Simulation summary

trigonal AlZr [P-3m1] by DFT-r2SCAN → cell volume (4 atoms) 81.47 Å³
tetragonal Cu3SiSe4 [I-42m] by DFT-PBE → unit cell volume 338.4 Å³, number of formula units Z 2
tetragonal BaSrPb2O6 [P4/mmm] by MACE-MPA-0 (machine-learned potential) → unit cell volume 160.9 Å³, number of formula units Z 1
monoclinic calcium monoaluminate (CaAl2O4) [P21/m] by PET-OMat-S (machine-learned potential) → volume of the conventional unit cell (Z = 2) 149.1 Å³
tetragonal ZrCuGeAs [P4/nmm] by DFT-r2SCAN → cell volume V (8 atoms) 133.2 Å³
LaO3 [Cmcm] by MACE-MPA-0 (machine-learned potential) → unit cell volume (16 atoms) 218.5 Å³
HgMg3Se4 [P-43m] by MACE-MPA-0 (machine-learned potential) → volume of the unit cell (8 atoms) 224.4 Å³
VPd3 [Pm-3m] by RPBE (remark: not the ground state) → unit cell volume (4 atoms) 60.74 Å³, volume per atom 15.19 Å³
monoclinic CaLaAlSiN4 [P21] by DFT-HSE06 → unit-cell volume (Z = 2) 217.6 Å³
Fe2Ir2Co2GaSi [P-4m2] by DFT (LDA) → unit cell volume (Z = 1) 94.53 Å³
B1 sodium bromide by DFT (LDA) → unit-cell volume (Z = 4) 193.1 Å³
monoclinic thallium triborate (TlB3O5) [C2/c] by DFT-r2SCAN → cell volume V (Z = 8) 784.1 Å³, volume per atom 10.89 Å³